First-principles data

- hexagonal tin arsenide [P6$_3$/mmc], in the unit cell of AlAs: AM05 density of states within about 0.2 eV of the Fermi level 0.282 states/eV per atom, mean Fermi velocity 9.840 10⁵ m/s
- hexagonal TiMoGaC [P$\bar{6}$m2]: r²SCAN permittivity at 633 nm (ε1) 2.8, permittivity at 633 nm (ε2) 19
- monoclinic NiAu$_2$F$_8$ [C2/m]: LDA+U+SOC magnetic moment 0.18 μB/atom
- tetragonal HfCoNi$_2$ [P4/mmm]: r²SCAN magnetisation 0.19 T, spin polarisation at Fermi level -89 %
- R$\bar{3}$m Pt$_3$Te$_4$(0001) on a Fm$\bar{3}$m Rb$_2$PbCl$_6$(111) substrate: r²SCAN+rVV10 shortest distance across 3.56 Å, interface dipole -0.948 eV
- tetragonal Hf$_3$Co$_4$Pd$_2$In$_3$ [I4/mmm]: r²SCAN shear modulus 75 GPa, Young's modulus 194 GPa
- Li2SnF6 [P-31m]: SevenNet-0 (machine-learned potential) formation energy -2.72 eV/atom
- trigonal CsKTeSe [P3m1], in the unit cell of CsRbTeSe: sX-LDA calculated smallest direct gap 1.559 eV